First-principles data

Within DFT-HSE06, ZnBe2Te3 in Cc, #9 is found to have a conventional cell volume of 585.1 Å³ and a number of formula units Z of 4.

Within N12, CaRu2Ge2 in I4/mmm, #139 is found to have a conventional cell volume of 175.7 Å³ and a number of formula units Z of 2.

Zr3W3Ir2 in Pmm2 was studied in DFT-HSE06, where its conventional cell volume equals 137.2 Å³ and its number of atoms in the cell equals 8.

Within PET-MAD-S 1.6 (machine-learned potential), TaV4Mo5 in P4/mmm, #123 is found to have a conventional cell volume of 149.8 Å³ and a number of atoms in the cell of 10.

NbSe2Br2 in C2/m, #12 was studied in r²SCAN+D3(BJ)-ATM, where its conventional cell volume (20 atoms) equals 520.8 Å³ and its volume per atom equals 26.04 Å³.

Within r²SCAN+SOC, Ti2TaSn in Ama2, #40 is found to have a conventional cell volume (16 atoms) of 289.1 Å³.

Within DFT-PBEsol, Pb5Si4C3 in Pm, #6 is found to have a conventional cell volume of 271.8 Å³, a number of formula units Z of 1 and a volume per atom of 22.65 Å³.

Within DFT-PBEsol, In4Ga2P3Sb3 in Cm, #8 is found to have a conventional cell volume (Z = 2) of 664.2 Å³.

Gd2BiO2 in I4/mmm was studied in HSE12, where its conventional cell volume (10 atoms) equals 208.9 Å³.

Ga2HfO3 in Cmcm was studied in DFT-r2SCAN, where its conventional cell volume (24 atoms) equals 454.1 Å³.

Cs2MoBr6 in Fm-3m, #225 was studied in DFT-r2SCAN, where its conventional cell volume equals 1263 Å³ and its number of atoms in the cell equals 36.

Within PET-OMAD-S (machine-learned potential), Ti2SiGe in Pmmm, #47 is found to have a conventional cell volume (4 atoms) of 59.27 Å³.

Within DFT-PBEsol, In2GaAsSb2 in I-4m2, #119 is found to have a conventional cell volume (Z = 2) of 364.8 Å³ and a volume per atom of 30.40 Å³.

Pb3ZnSe4 in Amm2, #38 was studied in vdW-DF2, where its conventional cell volume (Z = 2) equals 517.5 Å³.

Within SevenNet-l3i5 (machine-learned potential), Mn2GeS4 in I-42m (remark: doubtful: it relaxed to a cell whose proportions differ from the given one's by over 8%) is found to have a conventional cell volume (Z = 2) of 335.8 Å³.

Within DFT-r2SCAN, Hf2IrGa2 in P4/mnc, #128 is found to have a conventional cell volume of 341.6 Å³, a number of formula units Z of 4 and a volume per atom of 17.08 Å³.